Calculated properties

| formula | space group | method | result | experiment |
|---|---|---|---|---|
| G-phase Mg6Ni16Si7 | - | a learned potential, quasi-harmonic to first order, on a structure that the potential relaxed and DFT didn't | mean linear thermal expansivity at room temperature calculated with a machine-learned force field (MLFF) 11.2 ×10⁻⁶ K⁻¹; mean α_L (ML potential, 300–1000 K) 12.2 ×10⁻⁶ K⁻¹; Grüneisen parameter γ at room temperature (MLIP) 1.68; MLIP-predicted isochoric thermal pressure coefficient at room temperature 5.06 MPa/K; lattice thermal expansion coefficient (1/a)(da/dT) at room temperature with an ML potential 11.2 ×10⁻⁶ K⁻¹; α_b (300 K, MLIP) 11.2 ×10⁻⁶ K⁻¹ | - |
| La2Pd3Ge4 | Cmcm, no. 63 | a learned potential, quasi-harmonic to first order, on a structure that the potential relaxed and DFT didn't | mean linear thermal expansivity at room temperature calculated with a machine-learned force field (MLFF) 12.9 ×10⁻⁶ K⁻¹; Grüneisen parameter γ at room temperature (MLIP) 2.06; MLIP-predicted isochoric thermal pressure coefficient at room temperature 4.15 MPa/K; lattice thermal expansion coefficient (1/a)(da/dT) at room temperature with an ML potential 19.8 ×10⁻⁶ K⁻¹; α_b (300 K, MLIP) -1.3 ×10⁻⁶ K⁻¹; α_c (300 K, MLIP) 20.3 ×10⁻⁶ K⁻¹ | - |
| MgCr2O4 | Fd-3m | PET-OMat, quasi-harmonic to first order, on a structure that the potential relaxed and DFT didn't | mean linear thermal expansivity at room temperature calculated with a machine-learned force field (MLFF) 5.8 ×10⁻⁶ K⁻¹; mean α_L (ML potential, 300–1000 K) 7.6 ×10⁻⁶ K⁻¹; Grüneisen parameter γ at room temperature (MLIP) 1.01; MLIP-predicted isochoric thermal pressure coefficient at room temperature 2.76 MPa/K; lattice thermal expansion coefficient (1/a)(da/dT) at room temperature with an ML potential 5.8 ×10⁻⁶ K⁻¹; α_b (300 K, MLIP) 5.8 ×10⁻⁶ K⁻¹ | linear thermal expansion coefficient 7.9 10⁻⁶/K (298 to 1273 K), linear thermal expansion coefficient 8.2 10⁻⁶/K (spinel, 273 to 1473 K) |
| AlSiCN | P3m1, no. 156 | a learned potential, quasi-harmonic to first order, on a structure that the potential relaxed and DFT didn't | mean linear thermal expansivity at room temperature calculated with a machine-learned force field (MLFF) 2.7 ×10⁻⁶ K⁻¹; mean α_L (ML potential, 300–1000 K) 4.5 ×10⁻⁶ K⁻¹; Grüneisen parameter γ at room temperature (MLIP) 0.75; MLIP-predicted isochoric thermal pressure coefficient at room temperature 1.69 MPa/K; lattice thermal expansion coefficient (1/a)(da/dT) at room temperature with an ML potential 2.7 ×10⁻⁶ K⁻¹; α_b (300 K, MLIP) 2.7 ×10⁻⁶ K⁻¹ | - |